First-principles data

crystal	symmetry	functional	remark	result
amorphous Si$_{0.69}$B$_{0.31}$O$_x$N$_y$ (N/(N+O) = 0.15)	-	r²SCAN+rVV10	a learned potential made the glass; the cells have voids	harmonic heat capacity at 500 K 1.03 kJ/(kg K); harmonic heat capacity at 600 K 1.11 kJ/(kg K)
ordered Hg$_{0.8}$Cd$_{0.2}$S	P3m1	HSE06 with spin-orbit coupling	-	computed bandgap 0.63 eV